{"formula": "tetragonal Ru₂ScP₂", "sg": "I4/mmm", "xc": "DFT (r2SCAN)", "unit cell volume (Z = 2) [Å³]": 146.7}
{"formula": "rhombohedral Al₄P₃As", "sg": "R3m", "xc": "PET-MAD-S 1.6 (machine-learned potential)", "unit-cell volume (hexagonal axes) [Å³]": 506.4, "number of formula units Z": 3}
{"formula": "monoclinic BiIn₂SbS₂", "sg": "Cm", "xc": "vdW-DF3-opt1", "volume of the unit cell (12 atoms) [Å³]": 344.0}
{"formula": "orthorhombic Zr₃O₃N₂", "sg": "Cmcm", "xc": "hybrid DFT (HSE06)", "volume of the unit cell (32 atoms) [Å³]": 454.1}
{"formula": "Ti4RuRh", "sg": "P4/mmm", "xc": "MS-B86bl", "remark": "doubtful: the cell isn't fully relaxed", "cell volume V (Z = 1) [Å³]": 91.74}
{"formula": "rhombohedral Ag₂Co₃Ti₂", "sg": "R3m", "xc": "EAM (force field)", "cell volume V (hexagonal axes, Z = 3) [Å³]": 311.0}
{"formula": "tetragonal AuHf₂", "sg": "I4/mmm", "xc": "revPBE+D3", "unit cell volume (6 atoms) [Å³]": 119.1}
{"formula": "ScSbF6", "sg": "R-3", "xc": "r²SCAN+rVV10", "unit cell volume (hexagonal axes, 24 atoms) [Å³]": 360.5, "volume per atom [Å³]": 15.02}
{"formula": "InAl5P2As4", "sg": "P1", "xc": "DFT (PBEsol)", "cell volume V [Å³]": 274.1, "number of atoms in the cell": 12}
{"formula": "Sr2HfRuO6", "sg": "P4/mmm", "xc": "rVV10", "cell volume (Z = 1) [Å³]": 135.4}
{"formula": "cubic FeSr₂H₆", "sg": "Fm3̄m", "xc": "DFT (r2SCAN)", "unit cell volume [Å³]": 406.6, "number of formula units Z": 4}
{"formula": "SbSBr", "sg": "Pnma", "xc": "hybrid DFT (HSE06)", "unit cell volume [Å³]": 357.8, "number of atoms in the cell": 12}